[r2SCAN] BaSiP2 in I-42d: unit-cell volume = 395.4 Å³, number of atoms in the cell = 16